Simulation summary

trigonal SrGaGeH (P3m1), electrons by r2SCAN + spin-orbit coupling (remark: The undoped crystal's own electrons and holes change the coefficient by 10 μV/K or more up to 10¹⁸ per cm³ at 900 K, and the second set's often at heavier doping and lower temperature too. Those values hang on the gap, and on giving electrons and holes the same relaxation time. r2SCAN usually makes a gap too narrow. HSE06 gives these bands a gap of 0.97 eV) → thermopower at 900 K for a doping level of 1e+18 cm⁻³ -467 uV/K, thermopower at 900 K for a doping level of 1e+19 cm⁻³ -445 uV/K, thermopower at 900 K for a doping level of 1e+20 cm⁻³ -254 uV/K, thermopower at 900 K for a doping level of 1e+21 cm⁻³ -99 uV/K
ZnCN2 (I-42d), holes by r2SCAN + spin-orbit coupling → thermopower at 900 K for a doping level of 1e+18 cm⁻³ 823 uV/K, thermopower at 900 K for a doping level of 1e+19 cm⁻³ 624 uV/K, thermopower at 900 K for a doping level of 1e+20 cm⁻³ 426 uV/K, thermopower at 900 K for a doping level of 1e+21 cm⁻³ 229 uV/K
tetragonal Y₂MgGe₂ (yttrium magnesium germanide) (P4/mbm), holes by HSE06 + spin-orbit coupling → thermopower at 900 K for a doping level of 1e+18 cm⁻³ 5 uV/K, thermopower at 900 K for a doping level of 1e+19 cm⁻³ 5 uV/K, thermopower at 900 K for a doping level of 1e+20 cm⁻³ 5 uV/K, thermopower at 900 K for a doping level of 1e+21 cm⁻³ 5 uV/K
tetragonal Zn₅In₂S₈ (zinc indium sulfide) (I4̄m2), electrons by HSE06 + spin-orbit coupling → thermopower at 900 K for a doping level of 1e+18 cm⁻³ -438 uV/K, thermopower at 900 K for a doping level of 1e+19 cm⁻³ -246 uV/K, thermopower at 900 K for a doping level of 1e+20 cm⁻³ -95 uV/K
tetragonal Pt₄SeS₃ (P4̄m2), holes by r2SCAN + spin-orbit coupling (remark: The undoped crystal's own electrons and holes change the coefficient by 10 μV/K or more up to 10¹⁸ per cm³ at 600 K and up to 10¹⁹ at 900 K, and the second set's often at heavier doping and lower temperature too. Those values hang on the gap, and on giving electrons and holes the same relaxation time. r2SCAN usually makes a gap too narrow. HSE06 gives these bands a gap of 1.44 eV) → thermopower at 900 K for a doping level of 1e+18 cm⁻³ 44 uV/K, thermopower at 900 K for a doping level of 1e+19 cm⁻³ 276 uV/K, thermopower at 900 K for a doping level of 1e+20 cm⁻³ 367 uV/K, thermopower at 900 K for a doping level of 1e+21 cm⁻³ 199 uV/K
rhombohedral LaAgTeS (R3̄m), holes by r2SCAN + spin-orbit coupling → thermopower at 900 K for a doping level of 1e+18 cm⁻³ 652 uV/K, thermopower at 900 K for a doping level of 1e+19 cm⁻³ 454 uV/K, thermopower at 900 K for a doping level of 1e+20 cm⁻³ 263 uV/K, thermopower at 900 K for a doping level of 1e+21 cm⁻³ 123 uV/K
hexagonal LaTiGe₃ (lanthanum titanium germanide) (P6₃/mmc), holes by HSE06 + spin-orbit coupling → thermopower at 900 K for a doping level of 1e+18 cm⁻³ -16 uV/K, thermopower at 900 K for a doping level of 1e+19 cm⁻³ -16 uV/K, thermopower at 900 K for a doping level of 1e+20 cm⁻³ -15 uV/K, thermopower at 900 K for a doping level of 1e+21 cm⁻³ -8 uV/K
orthorhombic BaYCuSe₃ (barium yttrium copper selenide) (Cmcm), holes by HSE06 + spin-orbit coupling → thermopower at 900 K for a doping level of 1e+18 cm⁻³ 635 uV/K, thermopower at 900 K for a doping level of 1e+19 cm⁻³ 438 uV/K, thermopower at 900 K for a doping level of 1e+20 cm⁻³ 250 uV/K, thermopower at 900 K for a doping level of 1e+21 cm⁻³ 98 uV/K